Calculated properties

Cu4SnP10 in R3m / DFT (r2SCAN) / formation energy -0.18 eV per atom
monoclinic WMo$_{3}$Te$_{2}$S$_{2}$Se$_{4}$ in No. 6, 2:2 superlattice / DFT-LDA (remark: doubtful: it includes the strain energy of another functional's geometry) / formation energy -0.66 eV per atom
tetragonal Ga$_{2}$Sr$_{3}$O$_{6}$ in No. 139 / DFT (r2SCAN) / rms displacement at 298 K (Sr, c) 0.071 Å / rms displacement at 298 K (Sr, perpendicular to c) 0.078 Å / rms displacement at 298 K (Ga, c) 0.063 Å / rms displacement at 298 K (Ga, perpendicular to c) 0.063 Å / rms displacement at 298 K (O, c) 0.090 Å / rms displacement at 298 K (O, perpendicular to c) 0.088 Å
monoclinic Co$_{2}$ZrHfB$_{6}$ in No. 12 / OFR2 (remark: doubtful: it includes the strain energy of another functional's geometry) / formation energy -0.69 eV per atom
LaYCu2As4 in P4mm / DFT (r2SCAN) / colour CIELAB (L*) 70 / colour CIELAB (a*) 3 / colour CIELAB (b*) -2 / colour CIELAB (C*) 3
LiCoAsO4 in Pnma / r2SCAN+U / rms displacement along one axis at 298 K (Li) 0.143 Å / rms displacement along one axis at 298 K (Co) 0.076 Å / rms displacement along one axis at 298 K (As) 0.069 Å / rms displacement along one axis at 298 K (O) 0.090 Å
hexagonal Zn$_{3}$Ir$_{2}$Sc$_{3}$ in No. 189 / DFT (r2SCAN) / nearest neighbours (Sc–Ir) 2.70 Å / nearest neighbours (Zn–Zn) 2.70 Å
brannerite-type CuV2O6 in C2/m / GW (G0W0@r2SCAN) / quasiparticle weight at valence top 0.65 / quasiparticle weight at conduction bottom 0.66
Pb3Te2Cl2 in C2/m / r2SCAN+rVV10 / electron effective mass 0.27 electron masses
rhombohedral MoLa$_{6}$O$_{12}$ in No. 148 / hybrid DFT (HSE06) / calculated least direct gap 3.75 eV / calculated band gap with spin-orbit coupling 3.69 eV
hexagonal Al$_{2}$NiPtTi$_{2}$ (11-20) surface in No. 187, slab thickness = 8.7 Å / DFT-LDA / work function 4.64 eV
monoclinic Ga$_{4}$In$_{5}$Zn (100) surface in No. 12, slab thickness = 8.4 Å / DFT (r2SCAN) (remark: doubtful) / surface energy 0.39 J/m²
K2ZnSe2 in Ibam / r2SCAN+rVV10 / formation energy -1.23 eV per atom
cubic V$_{2}$ZrO$_{7}$ in No. 205 / DFT (r2SCAN) / electron Frohlich coupling 2.82 / electron polaron binding 215 meV / electron polaron mass 1.7 m_e / mean longitudinal polar phonon 73 meV
tetragonal AuRh$_{2}$Si in No. 123 / DFT (r2SCAN) / bulk modulus 208 GPa
tetragonal Ga$_{6}$RuSr in No. 123 / DFT (r2SCAN) / width of hyperbolic range 0.00 eV / mean interband ε2 from 800 to 2500 nm 43